{"formula": "Ge2PdY", "sg": "Immm", "xc": "DFT-r2SCAN", "ε2^inter(3 eV)": 14, "ε2^inter(5 eV)": 9.0}
{"formula": "AsMnNi6", "sg": "P4/mmm", "xc": "DFT-r2SCAN", "ε2^inter(0.5 eV)": 46, "ε2^inter(0.75 eV)": 47, "ε2^inter(1 eV)": 49, "ε2^inter(1.25 eV)": 44, "ε2^inter(1.5 eV)": 36, "ε2^inter(2 eV)": 29}
{"formula": "Ba2Ga4InPd3", "sg": "P-4m2", "xc": "DFT-r2SCAN", "ε2^inter(3 eV)": 6.7, "ε2^inter(5 eV)": 4.9}
{"formula": "K5(CN2)3", "sg": "Im-3m", "xc": "DFT-r2SCAN", "ε2^inter(0.5 eV)": 0.12, "ε2^inter(0.75 eV)": 0.00, "ε2^inter(1 eV)": 0.00, "ε2^inter(1.25 eV)": 0.00, "ε2^inter(1.5 eV)": 0.00, "ε2^inter(2 eV)": 0.00}
{"formula": "SSb2", "sg": "P-3m1", "xc": "r2SCAN+rVV10", "ε2^inter(0.5 eV)": 27, "ε2^inter(0.75 eV)": 21, "ε2^inter(1 eV)": 16, "ε2^inter(1.25 eV)": 14, "ε2^inter(1.5 eV)": 13, "ε2^inter(2 eV)": 27}
{"formula": "Cu2ScY", "sg": "Amm2", "xc": "DFT-r2SCAN", "ε2^inter(0.5 eV)": 96, "ε2^inter(0.75 eV)": 48, "ε2^inter(1 eV)": 34, "ε2^inter(1.25 eV)": 32, "ε2^inter(1.5 eV)": 22, "ε2^inter(2 eV)": 10}
{"formula": "Ga6YZr", "sg": "P4/mmm", "xc": "DFT-r2SCAN", "ε2^inter(0.5 eV)": 131, "ε2^inter(0.75 eV)": 47, "ε2^inter(1 eV)": 27, "ε2^inter(1.25 eV)": 18, "ε2^inter(1.5 eV)": 20, "ε2^inter(2 eV)": 30}
{"formula": "Hf3Mg2Zn2", "sg": "Cmmm", "xc": "DFT-r2SCAN", "ε2^inter(3 eV)": 13, "ε2^inter(5 eV)": 4.9}
{"formula": "AlSr2Zn", "sg": "Amm2", "xc": "DFT-r2SCAN", "ε2^inter(3 eV)": 5.7, "ε2^inter(5 eV)": 3.2}
{"formula": "Ag2Pt3Sr", "sg": "P6/mmm", "xc": "DFT-r2SCAN", "ε2^inter(3 eV)": 11, "ε2^inter(5 eV)": 4.4}
{"formula": "Sr2Pt3Ga5", "sg": "Ibam", "xc": "DFT-r2SCAN", "ε2^inter(3 eV)": 9.4, "ε2^inter(5 eV)": 7.7}
{"formula": "Ga2LaNi3", "sg": "P6/mmm", "xc": "DFT-r2SCAN", "ε2^inter(0.5 eV)": 52, "ε2^inter(0.75 eV)": 43, "ε2^inter(1 eV)": 32, "ε2^inter(1.25 eV)": 29, "ε2^inter(1.5 eV)": 25, "ε2^inter(2 eV)": 19}
{"formula": "Cu4NiZn15", "sg": "P4/mmm", "xc": "DFT-r2SCAN", "ε2^inter(0.5 eV)": 46, "ε2^inter(0.75 eV)": 13, "ε2^inter(1 eV)": 8.0, "ε2^inter(1.25 eV)": 22, "ε2^inter(1.5 eV)": 29, "ε2^inter(2 eV)": 19}
{"formula": "La3Os", "sg": "Pnma", "xc": "DFT-r2SCAN", "ε2^inter(0.5 eV)": 95, "ε2^inter(0.75 eV)": 57, "ε2^inter(1 eV)": 43, "ε2^inter(1.25 eV)": 34, "ε2^inter(1.5 eV)": 26, "ε2^inter(2 eV)": 21}
{"formula": "InSn4Sr", "sg": "F-43m", "xc": "DFT-r2SCAN", "ε2^inter(3 eV)": 10, "ε2^inter(5 eV)": 2.6}
{"formula": "Mn4Co3Ru", "sg": "Pmmm", "xc": "DFT-r2SCAN", "ε2^inter(0.5 eV)": 103, "ε2^inter(0.75 eV)": 59, "ε2^inter(1 eV)": 35, "ε2^inter(1.25 eV)": 23, "ε2^inter(1.5 eV)": 17, "ε2^inter(2 eV)": 16}